With r²SCAN, we obtain for Tm<sub>2</sub>OS<sub>2</sub> (P2<sub>1</sub>/c) a distance to the next valence band of 0.09 eV.
Calculations on ScRhTe (F-43m) with r²SCAN yield a distance to the next valence band of 0.00 eV.
With r2SCAN+rVV10, we obtain for CsAgSeBr<sub>6</sub> (P312) a distance to the next valence band of 0.00 eV.
With r²SCAN, we obtain for AgPtAuF<sub>6</sub> (P-31c) a distance to the next valence band of 0.00 eV.
With r2SCAN+rVV10, we obtain for C16H26O2S2 (P-1) a distance to the next valence band of 0.06 eV.
With r²SCAN, we obtain for KAcSnO<sub>4</sub> (I4mm) a distance to the next valence band of 0.08 eV.
With r²SCAN, we obtain for AgPbInF<sub>6</sub> (P4<sub>2</sub>nm) a distance to the next valence band of 0.00 eV.
Calculations on SrSnS<sub>2</sub> (Cm) with r2SCAN+rVV10 yield a distance to the next valence band of 2.49 eV.
Calculations on YIrH<sub>6</sub> (R-3m) with r²SCAN yield a distance to the next valence band of 0.00 eV.
With r²SCAN, we obtain for RbDyMo<sub>2</sub>O<sub>8</sub> (P-3m1) a distance to the next valence band of 0.00 eV.
Calculations on AgNO<sub>3</sub> (lunar caustic) (P2<sub>1</sub>2<sub>1</sub>2) with r²SCAN yield a distance to the next valence band of 0.00 eV.
With r2SCAN+rVV10, we obtain for RbAsSe<sub>2</sub> (C2/c) a distance to the next valence band of 0.01 eV.
Calculations on K2HgPo (Fm-3m) with r2SCAN+rVV10 yield a distance to the next valence band of 0.42 eV.
Calculations on LiNb<sub>13</sub>O<sub>33</sub> (C2/m) with r²SCAN yield a distance to the next valence band of 0.32 eV.
Calculations on ZnP2N4 (R-3) with r²SCAN yield a distance to the next valence band of 0.12 eV.
With r2SCAN+rVV10, we obtain for Cs<sub>4</sub>TlBr<sub>5</sub> (I4) a distance to the next valence band of 0.63 eV.
Calculations on Ba<sub>11</sub>(CN<sub>2</sub>)<sub>2</sub>N<sub>6</sub> (P4<sub>2</sub>/mnm) with r²SCAN yield a distance to the next valence band of 0.00 eV.
Calculations on KHgPS<sub>4</sub> (P2<sub>1</sub>/m) with r2SCAN+rVV10 yield a distance to the next valence band of 0.02 eV.
With r²SCAN, we obtain for Na<sub>2</sub>TiSi<sub>4</sub>O<sub>11</sub> (I4/m) a distance to the next valence band of 0.00 eV.
With r²SCAN, we obtain for LiMgInCl6 (P-31c) a distance to the next valence band of 0.00 eV.
Calculations on BaWN<sub>3</sub> (C2/m) with r²SCAN yield a distance to the next valence band of 0.17 eV.
Calculations on Rb<sub>2</sub>BaAs<sub>2</sub>O<sub>6</sub> (C2/m) with r²SCAN yield a distance to the next valence band of 0.65 eV.
With r²SCAN, we obtain for LiTaF<sub>6</sub> (lithium hexafluorotantalate) (Fm-3m) a distance to the next valence band of 0.00 eV.
Calculations on YScO<sub>3</sub> (yttrium orthoscandate) (P6<sub>3</sub>cm) with r²SCAN yield a distance to the next valence band of 0.08 eV.